DFT results

* TlHoTe2 in R-3m: HSE06 300 K lattice thermal conductivity (LTC) along a from the Peierls–Boltzmann equation using HSE06 0.90 W m⁻¹ K⁻¹, lattice thermal conductivity κ_b at room temperature from HSE06 BTE calculations 0.90 W m⁻¹ K⁻¹, HSE06 lattice thermal conductivity κ_lat in the c direction at room temperature from the phonon Boltzmann equation 0.63 W m⁻¹ K⁻¹, mean free path above which phonons carry half of the heat at room temperature (Boltzmann transport, HSE06) 8.6 nm, isotopically pure mean κ_L at room temperature (HSE06, BTE) 0.81 W m⁻¹ K⁻¹, fractional four-phonon scattering rate Γ_4/Γ_tot of heat-carrying phonons at room temperature from the HSE06 Boltzmann transport equation (BTE) 21.9 %
* Si7P8 in P21/m, monoclinic: HSE06+D3 300 K lattice thermal conductivity (LTC) along a from the Peierls–Boltzmann equation using HSE06 2.44 W m⁻¹ K⁻¹, lattice thermal conductivity κ_b at room temperature from HSE06 BTE calculations 70.18 W m⁻¹ K⁻¹, HSE06 lattice thermal conductivity κ_lat in the c direction at room temperature from the phonon Boltzmann equation 15.17 W m⁻¹ K⁻¹, fractional four-phonon scattering rate Γ_4/Γ_tot of heat-carrying phonons at room temperature from the HSE06 Boltzmann transport equation (BTE) 6.0 %, lattice thermal conductivity (LTC) along the highest-LTC direction, HSE06-BTE, 300 K 70.18 W m⁻¹ K⁻¹, mean free path above which phonons carry half of the heat at room temperature (Boltzmann transport, HSE06) 133.3 nm
* LaYO3 in Ibca: HSE06 300 K lattice thermal conductivity (LTC) along a from the Peierls–Boltzmann equation using HSE06 5.35 W m⁻¹ K⁻¹, lattice thermal conductivity κ_b at room temperature from HSE06 BTE calculations 5.46 W m⁻¹ K⁻¹, HSE06 lattice thermal conductivity κ_lat in the c direction at room temperature from the phonon Boltzmann equation 6.04 W m⁻¹ K⁻¹, mean free path above which phonons carry half of the heat at room temperature (Boltzmann transport, HSE06) 78.4 nm, isotopically pure mean κ_L at room temperature (HSE06, BTE) 5.62 W m⁻¹ K⁻¹, fractional four-phonon scattering rate Γ_4/Γ_tot of heat-carrying phonons at room temperature from the HSE06 Boltzmann transport equation (BTE) 2.9 %
* Mg2GaCr3S8 in R-3m, rhombohedral: HSE06 (remark: without scattering by spins) 300 K lattice thermal conductivity (LTC) along a from the Peierls–Boltzmann equation using HSE06 11.41 W m⁻¹ K⁻¹, lattice thermal conductivity κ_b at room temperature from HSE06 BTE calculations 11.41 W m⁻¹ K⁻¹, HSE06 lattice thermal conductivity κ_lat in the c direction at room temperature from the phonon Boltzmann equation 10.67 W m⁻¹ K⁻¹, isotopically pure mean κ_L at room temperature (HSE06, BTE) 11.29 W m⁻¹ K⁻¹, lattice thermal conductivity (LTC) along the highest-LTC direction, HSE06-BTE, 300 K 11.41 W m⁻¹ K⁻¹